{"formula": "Sr2FeVO6", "sg": "No. 123", "xc": "r2SCAN+U", "rigidity modulus [GPa]": 102, "elastic modulus [GPa]": 254, "Poisson's coefficient ν": 0.25, "calculated density [g/cc]": 5.39, "bulk modulus under hydrostatic loading [GPa]": 166, "A^U": 0.03}
{"formula": "YPd", "sg": "No. 62", "xc": "r2SCAN meta-GGA", "rigidity modulus [GPa]": 28.0, "elastic modulus [GPa]": 76.1, "Poisson's coefficient ν": 0.36, "calculated density [g/cc]": 7.29, "bulk modulus under hydrostatic loading [GPa]": 88.1, "A^U": 0.47}
{"formula": "LuCr4Si2", "sg": "No. 58", "xc": "r2SCAN meta-GGA", "rigidity modulus [GPa]": 84, "elastic modulus [GPa]": 195}
{"formula": "BaFeP2O7", "sg": "No. 14", "xc": "r2SCAN+U", "rigidity modulus [GPa]": 35.4, "elastic modulus [GPa]": 89.9, "Poisson's coefficient ν": 0.27, "calculated density [g/cc]": 4.03, "bulk modulus under hydrostatic loading [GPa]": 63.0, "A^U": 0.52}
{"formula": "Ta6NiSn2", "sg": "No. 189", "xc": "r2SCAN meta-GGA", "rigidity modulus [GPa]": 71.8, "elastic modulus [GPa]": 191, "Poisson's coefficient ν": 0.33, "calculated density [g/cc]": 14.1, "bulk modulus under hydrostatic loading [GPa]": 185, "A^U": 0.04}
{"formula": "BaMg3Si2", "sg": "No. 12", "xc": "r2SCAN meta-GGA", "rigidity modulus [GPa]": 34.7, "elastic modulus [GPa]": 83.5, "Poisson's coefficient ν": 0.20, "calculated density [g/cc]": 3.06, "bulk modulus under hydrostatic loading [GPa]": 46.8, "A^U": 0.20}
{"formula": "UBN", "sg": "No. 63", "xc": "r2SCAN meta-GGA", "rigidity modulus [GPa]": 145, "elastic modulus [GPa]": 348, "Poisson's coefficient ν": 0.20, "calculated density [g/cc]": 12.2, "bulk modulus under hydrostatic loading [GPa]": 190, "A^U": 0.20, "experimental value": "density = 12.39 g/cm³ (orthorhombic, X-ray density from lattice parameters, X-ray diffraction)"}
{"formula": "LaNiRuB2", "sg": "I-4m2", "xc": "r2SCAN meta-GGA", "rigidity modulus [GPa]": 76.4, "elastic modulus [GPa]": 192, "Poisson's coefficient ν": 0.26, "calculated density [g/cc]": 7.36, "bulk modulus under hydrostatic loading [GPa]": 128, "A^U": 0.66}
{"formula": "Pr4Sb3Se", "sg": "P2/c", "xc": "r2SCAN meta-GGA", "rigidity modulus [GPa]": 38, "elastic modulus [GPa]": 94}
{"formula": "Sr6YMn(BO3)6", "sg": "No. 2", "xc": "r2SCAN+U", "rigidity modulus [GPa]": 46.3, "elastic modulus [GPa]": 118, "Poisson's coefficient ν": 0.27, "calculated density [g/cc]": 4.30, "bulk modulus under hydrostatic loading [GPa]": 85.0, "A^U": 0.29}
{"formula": "Rb3Ce2SnS6", "sg": "No. 12", "xc": "r2SCAN+rVV10", "rigidity modulus [GPa]": 23.1, "elastic modulus [GPa]": 58.9, "Poisson's coefficient ν": 0.27, "calculated density [g/cc]": 4.08, "bulk modulus under hydrostatic loading [GPa]": 42.9, "A^U": 0.87}
{"formula": "BaHfAs2", "sg": "No. 166", "xc": "r2SCAN+rVV10", "rigidity modulus [GPa]": 44.1, "elastic modulus [GPa]": 110, "Poisson's coefficient ν": 0.24, "calculated density [g/cc]": 7.36, "bulk modulus under hydrostatic loading [GPa]": 71.2, "A^U": 1.2}
{"formula": "Ta5NbW4", "sg": "No. 123", "xc": "r2SCAN meta-GGA", "rigidity modulus [GPa]": 61.7, "elastic modulus [GPa]": 170, "Poisson's coefficient ν": 0.38, "calculated density [g/cc]": 16.9, "bulk modulus under hydrostatic loading [GPa]": 238, "A^U": 0.13}
{"formula": "Ca2Ag2Zn3", "sg": "C2/m", "xc": "r2SCAN meta-GGA", "rigidity modulus [GPa]": 22.6, "elastic modulus [GPa]": 59.7, "Poisson's coefficient ν": 0.32, "calculated density [g/cc]": 5.67, "bulk modulus under hydrostatic loading [GPa]": 55.2, "A^U": 0.47}
{"formula": "BaAl2S4", "sg": "No. 125", "xc": "r2SCAN+rVV10", "rigidity modulus [GPa]": 22.2, "elastic modulus [GPa]": 55.7, "Poisson's coefficient ν": 0.26, "calculated density [g/cc]": 3.01, "bulk modulus under hydrostatic loading [GPa]": 37.1, "A^U": 0.57}
{"formula": "nitromagnesite (Mg(NO3)2·6H2O)", "xc": "r2SCAN+rVV10", "rigidity modulus [GPa]": 8.3, "elastic modulus [GPa]": 22.4, "Poisson's coefficient ν": 0.34, "calculated density [g/cc]": 1.77, "bulk modulus under hydrostatic loading [GPa]": 21.7, "A^U": 2.1, "experimental value": "density = 1636 kg/m³ (298 K)"}
{"formula": "ZrGe2", "sg": "Cmcm", "xc": "r2SCAN+rVV10", "rigidity modulus [GPa]": 82, "elastic modulus [GPa]": 201}
{"formula": "NbIr5Ga4", "sg": "P4/mmm", "xc": "r2SCAN meta-GGA", "rigidity modulus [GPa]": 96.8, "elastic modulus [GPa]": 258, "Poisson's coefficient ν": 0.33, "calculated density [g/cc]": 15.6, "bulk modulus under hydrostatic loading [GPa]": 256, "A^U": 0.35}
{"formula": "Ba2Mg2MnF10", "sg": "No. 12", "xc": "r2SCAN+U", "rigidity modulus [GPa]": 27, "elastic modulus [GPa]": 72}
{"formula": "C14H28Co3N6O20P4", "sg": "P-1", "xc": "r2SCAN+rVV10", "rigidity modulus [GPa]": 14.3, "elastic modulus [GPa]": 36.7, "Poisson's coefficient ν": 0.28, "calculated density [g/cc]": 2.21, "bulk modulus under hydrostatic loading [GPa]": 21.1, "A^U": 4.4}
{"formula": "PtIrO4", "sg": "No. 10", "xc": "r2SCAN meta-GGA", "rigidity modulus [GPa]": 96.7, "elastic modulus [GPa]": 256, "Poisson's coefficient ν": 0.32, "calculated density [g/cc]": 11.6, "bulk modulus under hydrostatic loading [GPa]": 238, "A^U": 2.6}
{"formula": "MnInHfS3", "sg": "No. 63", "xc": "r2SCAN meta-GGA", "rigidity modulus [GPa]": 25.5, "elastic modulus [GPa]": 64.0, "Poisson's coefficient ν": 0.25, "calculated density [g/cc]": 5.88, "bulk modulus under hydrostatic loading [GPa]": 37.6, "A^U": 3.1}
{"formula": "BiCuOS", "sg": "P4/nmm", "xc": "r2SCAN meta-GGA", "rigidity modulus [GPa]": 37, "elastic modulus [GPa]": 99}
{"formula": "Bi5In2O12", "sg": "No. 12", "xc": "r2SCAN meta-GGA", "rigidity modulus [GPa]": 34.8, "elastic modulus [GPa]": 94.6, "Poisson's coefficient ν": 0.36, "calculated density [g/cc]": 8.86, "bulk modulus under hydrostatic loading [GPa]": 113}